gamma-NiZrH$_{3}$ by DFT-r2SCAN → unscreened plasma energy of the conduction electrons 3.98 eV, lowest of the three principal unscreened plasma energies 3.46 eV, lowest plasmon frequency 19.44 eV, α$_{s}$ (opaque sample) 53 %, T$_{vis}$ of a 10 nm film 34 %, width of the hyperbolic frequency range 0.00 eV
As$_{4}$O$_{7}$ in P$\bar{1}$ by DFT-PBEsol → modulus of rigidity (Hill average) 34.00 GPa, isotropic Young's modulus in the Voigt–Reuss–Hill (VRH) scheme 77.59 GPa, Poisson's ratio (Voigt–Reuss–Hill average) 0.141, longitudinal wave velocity of the polycrystalline aggregate 4.124 km s⁻¹, transverse sound velocity v$_{t}$ of the polycrystalline aggregate 2.666 km s⁻¹
LiPr2OsO6 in P21/c by DFT-r2SCAN → shortest Os–O bond length 1.96 Å, shortest Li–O bond length 2.07 Å, shortest Pr–O bond length 2.39 Å
Lu2NS in P63/mmc by DFT-r2SCAN → volumetric mass density 10.12 g/cm³, average nearest-neighbour interatomic distance 2.461 Å, lattice parameter a 3.496 Å, length of lattice vector c 12.27 Å, mean bond length between the Lu site and its 3 nearest neighbours 2.377 Å
TiMnAgS$_{4}$ in Imma by DFT-r2SCAN → volume 19.5 Å³ per atom
ZrF in R$\bar{3}$m by r²SCAN+rVV10 → absorption cross section per unit volume of a small sphere in water from 400 to 700 nm 11 μm²/μm³, absorption cross section per unit volume of a small sphere in water from 700 to 1350 nm 4.6 μm²/μm³
HgAsP in I212121 by DFT-r2SCAN → volume 24.2 Å³ per atom
HoNd$_{2}$Rb$_{3}$Te$_{6}$ in C2/m by r²SCAN+rVV10 → effective mass of electrons 0.50 mₑ
MgYKSe$_{3}$ in Cmcm by r²SCAN+rVV10 → potassium electric field gradient (V$_{zz}$) 0.064 ×10²¹ V/m², asymmetry parameter of the electric field gradient at K 0.23, modulus of the potassium nuclear quadrupole coupling e²Qq/h 0.093 MHz, highest K NQR frequency 0.047 MHz, yttrium electric field gradient (V$_{zz}$) 5.01 ×10²¹ V/m², asymmetry parameter of the electric field gradient at Y 0.32
Sc$_{8}$Ge$_{3}$PTe$_{4}$ in R$\bar{3}$m by DFT-r2SCAN (remark: metallic, and in good metals electrons carry most of the heat) → Pugh's ratio B/G 1.52, v$_{l}$ 5.29 km s⁻¹, shear-wave speed c$_{s}$ 3.13 km s⁻¹, Debye sound velocity v$_{D}$ 3.47 km s⁻¹, Debye temp. 363 K, minimum lattice thermal conductivity 0.79 W/(m K)
LaVO3 in Pnma, double counting: following, bands: r2scan, kelvin: 600, wavelength: 633 by r²SCAN+DMFT at 600 K with no U on the anions (remark: as a metal, which may be false) → reflectivity at 633 nm (DMFT) 14 %
RhSi in P2$_{1}$/c by r²SCAN + SOC (remark: The undoped crystal's own electrons and holes change the coefficient by 10 μV/K or more up to 10²⁰ per cm³ at 300 K, up to 10²¹ at 600 K and up to 10²¹ at 900 K, and the second set's often at heavier doping and lower temperature too. Those values, of which some even have their sign reversed, hang on the overlap, and on giving electrons and holes the same relaxation time. HSE06 gives these bands no gap) → intrinsic thermopower along the third most conductive direction at 300 K 20 μV/K, intrinsic thermopower along the third most conductive direction at 600 K 17 μV/K, intrinsic thermopower along the third most conductive direction at 900 K -37 μV/K
CsBBr$_{4}$ in Cmcm by r²SCAN+rVV10 → shortest B–Br bond length 2.02 Å, shortest Cs–Br bond length 3.59 Å
ReWAlO$_{8}$ in P3m1 by r²SCAN+rVV10 → energy above the convex hull 24 meV atom⁻¹, cohesive energy of the solid 6.18 eV per atom, volumetric mass density 5.57 g/cm³, formation energy E$_{f}$ calculated with spin–orbit coupling (SOC) -2.264 eV per atom
Au$_{4}$Mg$_{2}$YCa in R$\bar{3}$m by DFT-r2SCAN → L* 89, CIELAB a* -1, CIE b* 13, colour coordinate C* (CIELAB) 13
ZnBi$_{2}$B$_{2}$O$_{7}$ in Pba2 by r²SCAN shifted to the HSE06 gap → direct absorption edge (α = 1 μm⁻¹) 4.49 eV, calculated onset–gap separation (E$_{onset}$ − E$_{gap}$) 0.77 eV, direct absorption edge (α = 10 μm⁻¹) 5.05 eV, direct absorption coefficient at 589 nm 0.00 per μm, theoretical maximum power conversion efficiency of a 0.5 μm thick solar cell from direct absorption 0.0 %
LaGa3O6 in Pbcn by DFT-r2SCAN → volumetric mass density 6.08 g/cm³, cohesive energy of the solid 5.42 eV per atom
ordered LiMg$_{0.5}$Zn$_{0.5}$N in R3m by DFT-r2SCAN → ε$_{s}$ 12.0
Ir$_{4}$FeLa$_{2}$P$_{3}$ in P$\bar{4}$m2 by r²SCAN + SOC → magnetocrystalline anisotropy constant 3.00 MJ/m³, magnetic anisotropy ΔE 3.2 meV per magnetic atom
HfGe$_{2}$SiO$_{8}$ in Pmmn by GAM → hole conductivity effective mass (directional harmonic mean) 1.639 mₑ
Nb3Se2 in I4/mmm by r²SCAN+rVV10, quasi-harmonic to first order → r²SCAN linear thermal expansion coefficient α$_{c}$ at 300 K 6.8 ppm/K
P63mc AlN(10-10) on R-3m RbLaO2(0001) by r²SCAN+rVV10 → work of separation 0.225 J/m2, closest atomic contact across the interface 3.31 Å, interface dipole potential 0.797 eV
ThAgNaBr$_{6}$ in P4$_{2}$nm by r²SCAN+rVV10 → sodium electric field gradient (V$_{zz}$) 0.006 ×10²¹ V/m², asymmetry parameter of the electric field gradient at Na 0.22, modulus of the sodium nuclear quadrupole coupling e²Qq/h 0.016 MHz, highest Na NQR frequency 0.008 MHz, silver electric field gradient (V$_{zz}$) 0.62 ×10²¹ V/m², asymmetry parameter of the electric field gradient at Ag 0.22
HfNi$_{2}$GeO$_{6}$ in R3 by r²SCAN+U → averaged Ni self-IFC 205 N/m, averaged Hf self-IFC 363 N/m, averaged Ge self-IFC 386 N/m, averaged O self-IFC 230 N/m